a learned potential, harmonic, at constant volume, on a structure that the potential relaxed and DFT didn't gives Rb8Gd2O7 (P2_1/c) a harmonic heat capacity at 298 K by a learned potential of 389 J/(mol K).
a learned potential, harmonic, at constant volume, on a structure that the potential relaxed and DFT didn't gives NaSi3BO8 (C2) (element: Na) a harmonic heat capacity at 298 K by a learned potential of 188 J/(mol K).
a learned potential, harmonic, at constant volume, on a structure that the potential relaxed and DFT didn't gives KAg2P4 (I4/mmm) (element: K) a harmonic heat capacity at 298 K by a learned potential of 156.8 J/(mol K).
a learned potential, harmonic, at constant volume, on a structure that the potential relaxed and DFT didn't gives CaNbO4H (P21) a harmonic heat capacity at 298 K by a learned potential of 118.3 J/(mol K).
a learned potential, harmonic, at constant volume, on a structure that the potential relaxed and DFT didn't gives WGeSi (P4/nmm) (element: Ge) a harmonic heat capacity at 298 K by a learned potential of 67.2 J/(mol K).
a learned potential, harmonic, at constant volume, on a structure that the potential relaxed and DFT didn't predicts that Rb3Mg2PbBi3 (Pmmn) has a harmonic heat capacity at 298 K by a learned potential of 219.6 J/(mol K).
a learned potential, harmonic, at constant volume, on a structure that the potential relaxed and DFT didn't predicts that Ba4HgGa (P4/mmm) has a harmonic heat capacity at 298 K by a learned potential of 148.2 J/(mol K).
a learned potential, harmonic, at constant volume, on a structure that the potential relaxed and DFT didn't gives LiPdH (P4/mmm) (element: Pd) a harmonic heat capacity at 298 K by a learned potential of 50.4 J/(mol K).
a learned potential, harmonic, at constant volume, on a structure that the potential relaxed and DFT didn't gives Re6Sn3As11 (R3m) (element: Sn) a harmonic heat capacity at 298 K by a learned potential of 464 J/(mol K).
a learned potential, harmonic, at constant volume, on a structure that the potential relaxed and DFT didn't predicts that KLa2CuTeS3 (Cmcm) (element: Cu) has a harmonic heat capacity at 298 K by a learned potential of 189.6 J/(mol K).
a learned potential, harmonic, at constant volume, on a structure that the potential relaxed and DFT didn't gives GeOs2Se2S (P2_1) (element: Ge) a harmonic heat capacity at 298 K by a learned potential of 135.0 J/(mol K).
a learned potential, harmonic, at constant volume, on a structure that the potential relaxed and DFT didn't predicts that CsKTa2S6 (P1) (element: K) has a harmonic heat capacity at 298 K by a learned potential of 228 J/(mol K).
a learned potential, harmonic, at constant volume, on a structure that the potential relaxed and DFT didn't gives Cu2BeSnTe4 (I-42m) a harmonic heat capacity at 298 K by a learned potential of 186.4 J/(mol K).
a learned potential, harmonic, at constant volume, on a structure that the potential relaxed and DFT didn't predicts that Ti2O (Pnnm) has a harmonic heat capacity at 298 K by a learned potential of 60.0 J/(mol K).
PET-MAD, harmonic, at constant volume, on a structure that the potential relaxed and DFT didn't gives TaNbN2I2 (Pmm2) a harmonic heat capacity at 298 K by a learned potential of 126.6 J/(mol K).
a learned potential, harmonic, at constant volume, on a structure that the potential relaxed and DFT didn't gives BaMg2Sb2 (P-3m1) (element: Sb) a harmonic heat capacity at 298 K by a learned potential of 119.0 J/(mol K).